With EAM (force field), we obtain for CuAl₅ [P4/mmm] a cell volume (Z = 1) of 95.33 Å³.